calcium carbonate (10−14) (calcite structure) covered by iridium(001) | r²SCAN+rVV10 (remark: this method failed a lab check: a work of adhesion's change between two substrates) | work of separation W_sep 0.87 J m-2 | metal–substrate work of adhesion Wa (not exceeding 2σ_metal) 0.87 J m-2 | θc 139 deg
Sc2PdAg (P4/mmm) | MACE-MPA-0 (machine-learned potential) | G_Hill 28.95 GPa | Hill-averaged Young's modulus 77.37 GPa | C11 106.5 GPa | C12 65.40 GPa | C13 64.80 GPa | C33 107.1 GPa
TbMoB4 (Pbam) | DFT-r2SCAN | electron effective mass along c 0.43 m₀ | electron mass parallel to the a-axis 0.44 m₀ | electron effective mass along b 0.93 m₀
Ag2Sn2Te3 (R-3m) | DFT-HSE06 | theoretical minimum direct band gap 0.81 eV